Simulation summary

[r2SCAN+rVV10] Ba(OH)₂·H₂O in Pmc2₁: volume of the unit cell = 165.9 Å³, number of formula units Z = 2, volume per atom = 10.37 Å³
[DFT-PBE] rutile germania in P4₂/mnm: volume of the unit cell = 58.54 Å³, number of atoms in the cell = 6
[r2SCAN+rVV10] Mg₃La₃RuPd₂ in P-62m: volume of the unit cell = 209.3 Å³, number of atoms in the cell = 9
[r2SCAN+rVV10] Na₂TcCl₆ in R-3: volume of the unit cell (hexagonal axes) = 644.5 Å³, number of atoms in the cell = 27, volume per atom = 23.87 Å³
[PET-OMat-S+D3(BJ) (machine-learned potential)] KInS2 in I-4m2: volume of the unit cell = 205.3 Å³, number of formula units Z = 2
[DFT-r2SCAN] Ti₂B₂C in P6₃/mmc: volume of the unit cell (10 atoms) = 91.90 Å³
[DFT-r2SCAN] NaIrS₂ in P-3m1: volume of the unit cell (4 atoms) = 71.79 Å³
[DFT-r2SCAN] Mg₄RhAu in Cmmm: volume of the unit cell = 212.3 Å³, number of atoms in the cell = 12
[r2SCAN+U+rVV10] NbV2Cl7 in C2/m: volume of the unit cell = 908.0 Å³, number of atoms in the cell = 40
[DFT-r2SCAN] Tm2Ir3Cu in P63/mmc: volume of the unit cell (12 atoms) = 203.6 Å³
[BLYP] Ba₂CoAgC in P4/mmm: volume of the unit cell (Z = 1) = 134.3 Å³, volume per atom = 26.85 Å³
[DFT-PBE] As2O3 in P21/c: volume of the unit cell (20 atoms) = 398.2 Å³
[DFT-HSE06] tetragonal double perovskite Cs₂AgAuCl₆: volume of the unit cell = 639.2 Å³, number of formula units Z = 2, volume per atom = 31.96 Å³
[r2SCAN+rVV10] CaPbMgWO6 in Pc: volume of the unit cell = 241.2 Å³, number of formula units Z = 2, volume per atom = 12.06 Å³
[optB88-vdW] Cd₅Se₄Te in Imm2: volume of the unit cell = 626.8 Å³, number of atoms in the cell = 20
[PET-OMAD-S (machine-learned potential)] TaVN₂ in Pmm2: volume of the unit cell (4 atoms) = 38.32 Å³
[DFT-r2SCAN] MgAl₂GeO₆ in R3: volume of the unit cell (hexagonal axes, Z = 3) = 270.6 Å³, volume per atom = 9.021 Å³
[DFT-r2SCAN] CsAuF₂ in I4/mcm: volume of the unit cell (Z = 4) = 372.2 Å³
[r2SCAN+rVV10] CsAgI2 in Cmcm: volume of the unit cell = 1305 Å³, number of atoms in the cell = 32, volume per atom = 40.79 Å³
[MACE-MPA-0 (machine-learned potential)] CeRuPO in P4/nmm: volume of the unit cell (8 atoms) = 128.6 Å³
[DFT-r2SCAN] ZrAgZn in P-62m: volume of the unit cell = 164.3 Å³, number of atoms in the cell = 9
[DFT-r2SCAN] InNi₂Sn in P4/mmm: volume of the unit cell = 61.16 Å³, number of formula units Z = 1, volume per atom = 15.29 Å³
[DFT-PBEsol] Hg₂Zn₃S₄Te in R3m: volume of the unit cell (hexagonal axes) = 694.0 Å³, number of atoms in the cell = 30
[MACE-MPA-0 (machine-learned potential)] CuZnSi₂O₆ in P3m1: volume of the unit cell (Z = 1) = 98.56 Å³, volume per atom = 9.856 Å³
[DFT-r2SCAN] RbCdHfF₇ in Cmcm: volume of the unit cell = 640.4 Å³, number of atoms in the cell = 40
[DFT-r2SCAN] Tb₃Ir₂Ge₃ in Cmcm: volume of the unit cell (Z = 4) = 646.4 Å³, volume per atom = 20.20 Å³
[DFT-PBEsol] TiVMn₂B₂ in Fmm2: volume of the unit cell = 232.8 Å³, number of formula units Z = 4
[r2SCAN+rVV10] Rb₃LaPm₂Te₆ in C2/m: volume of the unit cell (Z = 2) = 937.4 Å³
[DFT-PBEsol] rock-salt lithium fluoride: volume of the unit cell (8 atoms) = 64.14 Å³
[DFT-r2SCAN] Tl in Im-3m: volume of the unit cell (2 atoms) = 59.99 Å³, volume per atom = 30.00 Å³
[PET-MAD-S 1.6+D3(BJ) (machine-learned potential)] Sb₂BiBrI₂ in P2₁ (remark: doubtful: it relaxed to a cell whose proportions differ from the given one's by over 8%): volume of the unit cell = 420.1 Å³, number of atoms in the cell = 12, volume per atom = 35.01 Å³
[r2SCANh] Lu₂TiWO₈ in P2: volume of the unit cell = 137.3 Å³, number of formula units Z = 1